Calculated properties

DFT (PBEsol) predicts that epsilon-FeSi (space group P213) has a mean atomic volume of 10.7 Å³ per atom.